Simulation summary

r2SCAN meta-GGA predicts that Ti₂Fe₃ (I4/mmm) has a site-projected magnetic moment of Ti of -0.74 μB.

r2SCAN meta-GGA predicts that NiPt₅ (C2/m) has a site-projected magnetic moment of Ni of 1.25 μB.